Computed values

When Cd₂HgMg₃Se₆ [P3m1] is calculated with LDA, the unit cell volume is 316.1 Å³, the number of atoms in the cell is 12 and the volume per atom is 26.34 Å³. When Mg4RhAu [P4/mmm] is calculated with PET-OMAD-S (machine-learned potential), the unit cell volume is 104.8 Å³ and the number of atoms in the cell is 6. When Ge₂HfO₈Sn [I4̄] is calculated with PBEsol, the conventional cell volume is 248.9 Å³ and the number of formula units Z is 2. When C₄ScZr₃ [Pm3̄m] is calculated with r2SCAN, the unit cell volume (8 atoms) is 103.8 Å³. When cesium tin(IV) iodide double perovskite is calculated with rVV10, the cell volume V (36 atoms) is 1574 Å³. When AsGa₃In₃N₅ [Cm] is calculated with r2SCAN, the volume of the unit cell is 364.3 Å³, the number of atoms in the cell is 24 and the volume per atom is 15.18 Å³. We ran LDA on Ta₅W₄ [P3̄m1] and found that its unit cell volume (Z = 1) is 146.2 Å³ and its volume per atom is 16.25 Å³. When BeHg3S4 [P-43m] is calculated with PBEsol, the volume of the conventional unit cell is 177.1 Å³ and the number of atoms in the cell is 8. When 1T-SnSe2 [P-3m1] is calculated with rVV10, the conventional cell volume is 81.05 Å³ and the number of atoms in the cell is 3. We ran PBEsol on LiNOZr [Pmmn] and found that its volume of the unit cell (8 atoms) is 86.15 Å³ and its volume per atom is 10.77 Å³. We ran rev-vdW-DF2 on WTe3Se8 [R-3m] and found that its unit-cell volume (hexagonal axes, 36 atoms) is 1007 Å³. When Au₆Si₁₆W₉ [I4/mmm] is calculated with r2SCAN, the volume of the unit cell (62 atoms) is 887.2 Å³. When anatase-type zirconia is calculated with rigid-ion Morse (force field), the unit cell volume (12 atoms) is 171.0 Å³. We ran SevenNet-0 (machine-learned potential) on CrFe₂NZn [P4/mmm] and found that its cell volume V is 54.00 Å³ and its number of formula units Z is 1. We ran r2SCAN on Au₃RuY₄ [P4/mmm] and found that its unit cell volume is 177.0 Å³ and its number of atoms in the cell is 8. When Br₂NiSe₆ [P1̄] is calculated with rVV10, the unit cell volume is 238.9 Å³, the number of formula units Z is 1 and the volume per atom is 26.54 Å³. When Br₂H₂OSZr₂ [Pm] is calculated with MACE-MPA-0+D3(BJ) (machine-learned potential), the unit-cell volume is 135.2 Å³ and the number of formula units Z is 1. When nickel tungstate [Pc] is calculated with r2SCAN+U+rVV10, the cell volume V (12 atoms) is 130.8 Å³. When α-titanium monoxide is calculated with GFN1-xTB (tight binding) (remark: doubtful: it relaxed to a cell whose proportions differ from the given one's by over 8%), the volume of the unit cell (Z = 10) is 215.8 Å³. We ran r2SCAN on Ba₂Cu₆La₂O₁₃Sr₂ [Fmm2] and found that its volume of the unit cell (100 atoms) is 1419 Å³. When C₂GeSnV₂ [P3m1] is calculated with rev-vdW-DF2, the volume of the unit cell is 94.39 Å³, the number of formula units Z is 1 and the volume per atom is 15.73 Å³. When B₄ScTi [P6/mmm] is calculated with r2SCAN, the volume of the conventional unit cell is 55.44 Å³ and the number of formula units Z is 1. When Co₄Cu₃Ni [R3̄m] is calculated with PBEsol, the unit cell volume (hexagonal axes) is 257.5 Å³ and the number of formula units Z is 3. When CuGaK₂P₂ [Pmma] is calculated with r2SCAN+rVV10, the unit cell volume (12 atoms) is 279.0 Å³.